DFT results

Crystal; Space group; Theory; Colour CIELAB (L*); Colour CIELAB (a*); Colour CIELAB (b*); Colour CIELAB (C*)
FeCo4; C2/m; DFT (r2SCAN); 77; 0.00; -3; 3